Q: What does r²SCAN+U give for MgNi4O8 (R-3m, rhombohedral) (300 K)?
A: The median group velocity of heat-carrying phonons along the direction of highest thermal conductivity is 3.6 km/s and the median lifetime of heat-carrying phonons along the direction of highest thermal conductivity is 19 ps.

Task: estimate the r2SCAN result for RbYbO2 (R-3m, rhombohedral) (300 K).
Answer: median group velocity of heat-carrying phonons along the direction of highest thermal conductivity 1.8 km/s and median lifetime of heat-carrying phonons along the direction of highest thermal conductivity 9.7 ps

Task: estimate the r2SCAN result for Li3FeN2 (Ibam, orthorhombic) (300 K).
Answer: median group velocity of heat-carrying phonons along the direction of highest thermal conductivity 5.3 km/s and median lifetime of heat-carrying phonons along the direction of highest thermal conductivity 2.5 ps

Task: estimate the r²SCAN+rVV10 result for 1T-Gd2CCl2 (300 K).
Answer: median velocity of phonons carrying heat along the worst-conducting direction 1.9 km/s and τ_median of heat carriers along the axis of smallest κ 120 ps

Task: estimate the r2SCAN result for Tl3PO4 (P6_3, hexagonal) (300 K).
Answer: median speed of heat-carrying phonons 1.2 km/s

Task: estimate the r2SCAN result for AgAsS (Pnma) (at 300 K).
Answer: median group velocity of heat-carrying phonons along the direction of highest thermal conductivity 1.7 km/s and median lifetime of heat-carrying phonons along the direction of highest thermal conductivity 3.5 ps

Q: What does r2SCAN give for Ce2(CN2)NCl (Cmmm, orthorhombic) (300 K)?
A: The median velocity of phonons carrying heat along the worst-conducting direction is 1.6 km/s and the τ_median of heat carriers along the axis of smallest κ is 11 ps.

Q: What does r²SCAN+U give for Fe2(HPO3)3 (P63/m) (at 600 K)?
A: The median group velocity of heat-carrying phonons along the direction of highest thermal conductivity is 2.9 km/s.

Task: estimate the r2SCAN result for TmBi2O4Cl (P4/mmm) (at 300 K).
Answer: median velocity of phonons carrying heat along the worst-conducting direction 1.3 km/s and τ_median of heat carriers along the axis of smallest κ 24 ps

Q: What does r²SCAN+U give for Ni(VO)2(PO4)2·4H2O (I4/m, tetragonal) (300 K)?
A: The median speed of heat-carrying phonons is 2.9 km/s.

Task: estimate the r²SCAN+rVV10 result for Cs2SnSe3 (C2/m) (at 300 K).
Answer: median group velocity of heat-carrying phonons along the direction of highest thermal conductivity 1.2 km/s and median lifetime of heat-carrying phonons along the direction of highest thermal conductivity 2.3 ps

Q: What does r2SCAN give for Ba2Sc2(B2O5)(BO3)2 (C2/c, monoclinic) (300 K)?
A: The median speed of heat-carrying phonons is 1.9 km/s.

Task: estimate the r²SCAN+U+rVV10 result for KFeBr3 (Pnma, orthorhombic) (300 K).
Answer: median group velocity of heat-carrying phonons along the direction of highest thermal conductivity 1.3 km/s and median lifetime of heat-carrying phonons along the direction of highest thermal conductivity 3.4 ps

Task: estimate the r2SCAN result for MgInGaF6 (P312) (at 300 K).
Answer: median group velocity of heat-carrying phonons along the direction of highest thermal conductivity 1.4 km/s and median lifetime of heat-carrying phonons along the direction of highest thermal conductivity 1.1 ps

Task: estimate the r2SCAN result for Cu2HfTe2Se (C2/m) (at 600 K).
Answer: median velocity of phonons carrying heat along the worst-conducting direction 1.2 km/s and τ_median of heat carriers along the axis of smallest κ 20 ps

Q: What does r2SCAN give for BiAl2S4 (P4/nnc, tetragonal) (300 K)?
A: The median group velocity of heat-carrying phonons along the direction of highest thermal conductivity is 2.4 km/s and the median lifetime of heat-carrying phonons along the direction of highest thermal conductivity is 10 ps.

Task: estimate the r2SCAN result for BaAs2O6 (P6_3/mcm, hexagonal) (600 K).
Answer: median group velocity of heat-carrying phonons along the direction of highest thermal conductivity 2.5 km/s and median lifetime of heat-carrying phonons along the direction of highest thermal conductivity 4.8 ps

Task: estimate the r2SCAN result for CaB2O4(I) (300 K).
Answer: median speed of heat-carrying phonons 4.3 km/s

Task: estimate the r2SCAN result for La4O4S3 (Amm2, orthorhombic) (600 K).
Answer: median velocity of phonons carrying heat along the worst-conducting direction 1.9 km/s and τ_median of heat carriers along the axis of smallest κ 17 ps

Q: What does r2SCAN give for HoAsS (Pnma, orthorhombic) (600 K)?
A: The median group velocity of heat-carrying phonons along the direction of highest thermal conductivity is 1.7 km/s and the median lifetime of heat-carrying phonons along the direction of highest thermal conductivity is 4.9 ps.

Task: estimate the r2SCAN result for KNaZnO2 (C2/c, monoclinic) (300 K).
Answer: median group velocity of heat-carrying phonons along the direction of highest thermal conductivity 2.0 km/s and median lifetime of heat-carrying phonons along the direction of highest thermal conductivity 1.0 ps

Q: What does r²SCAN+U give for K2CoV2O7 (P-421m) (at 300 K)?
A: The median group velocity of heat-carrying phonons along the direction of highest thermal conductivity is 1.7 km/s.

Task: estimate the r²SCAN+U result for BaNd2NiO5 (Immm, orthorhombic) (300 K).
Answer: median velocity of phonons carrying heat along the worst-conducting direction 1.7 km/s and τ_median of heat carriers along the axis of smallest κ 2.1 ps

Q: What does r²SCAN+rVV10 give for CsYbCoS3 (Cmcm) (at 300 K)?
A: The median group velocity of heat-carrying phonons along the direction of highest thermal conductivity is 1.2 km/s and the median lifetime of heat-carrying phonons along the direction of highest thermal conductivity is 11 ps.

Task: estimate the r²SCAN+rVV10 result for Ni2PtS6 (C2/m, monoclinic) (600 K).
Answer: median velocity of phonons carrying heat along the worst-conducting direction 1.4 km/s and τ_median of heat carriers along the axis of smallest κ 43 ps

Q: What does r2SCAN give for LaTa3O9 (Pnma, orthorhombic) (300 K)?
A: The median velocity of phonons carrying heat along the worst-conducting direction is 1.6 km/s.

Task: estimate the r2SCAN result for MgPdTeO6 (P-31c) (at 600 K).
Answer: median velocity of phonons carrying heat along the worst-conducting direction 2.1 km/s and τ_median of heat carriers along the axis of smallest κ 6.0 ps

Q: What does r²SCAN+rVV10 give for AgIn5S8 (P-42m, tetragonal) (300 K)?
A: The median group velocity of heat-carrying phonons along the direction of highest thermal conductivity is 1.3 km/s and the median lifetime of heat-carrying phonons along the direction of highest thermal conductivity is 9.5 ps.

Task: estimate the r2SCAN result for Ca(HF2)2 (Fddd, orthorhombic) (300 K).
Answer: median speed of heat-carrying phonons 2.6 km/s

Task: estimate the r²SCAN+rVV10 result for Pa2N3Cl (C2/m) (at 600 K).
Answer: median velocity of phonons carrying heat along the worst-conducting direction 1.4 km/s and τ_median of heat carriers along the axis of smallest κ 32 ps

Q: What does r²SCAN+U give for MnB2O4 (C2/c) (at 600 K)?
A: The median group velocity of heat-carrying phonons along the direction of highest thermal conductivity is 3.2 km/s and the median lifetime of heat-carrying phonons along the direction of highest thermal conductivity is 0.94 ps.

Q: What does r2SCAN give for KEuPdO3 (C2/m, monoclinic) (300 K)?
A: The median velocity of phonons carrying heat along the worst-conducting direction is 1.6 km/s and the τ_median of heat carriers along the axis of smallest κ is 13 ps.